DFT results

non-SCC DFTB (tight binding) run on β-cristobalite silicon dioxide [I-42d], +2% (001) biaxial strain, out-of-plane dimension fixed finished: E_strained − E_unstrained = 1.719 meV/atom, average in-plane stress (σxx + σyy)/2 (tensile > 0) = 0.963 GPa